First-principles data

Ta3AlC (space group Pm-3m) by PET-OMAD-S (machine-learned potential) (remark: without LO-TO splitting) -> highest zone-center phonon 756 cm-1
K2HF (space group P4/mmm) by PBEsol+D3 -> hole mass (harmonic mean over directions) 1.134 m_e, energy of mixing from KF and KH in the Fm-3m structure 7.459 meV/atom
K6MnTe4 (space group P63mc), ferromagnetic by DFT-PBEsol -> magnetic moment 0.45 μB/atom
BiSbTe3 (space group R3m), ε_[11-20] = -3%, uniaxial by SevenNet-0+D3(BJ) (machine-learned potential) -> energy relative to the unstrained cell 2.798 meV/atom, uniaxial stress, positive in tension -0.924 GPa
2H-SiC, ε_[0001] = +1.2%, uniaxial by DFT (LDA) -> energy relative to the unstrained cell 2.537 meV/atom, uniaxial stress, positive in tension 6.677 GPa
Li2BiInTe4 (space group I-42m) by r²SCAN+rVV10 -> computed band gap 0.36 eV
cubic perovskite CsCaCl3 (space group Pm-3m) by r²SCAN+rVV10 -> density 3.00 g/cm³, energy above competing phases -19 meV/atom, cohesive energy 4.08 eV/atom [measured: density = 2.9 g/cm³]
TiWSi (space group I4mm) by DFT-r2SCAN -> density 9.67 g/cm³, cohesive energy 6.10 eV/atom, states at Fermi level 0.394 per eV per atom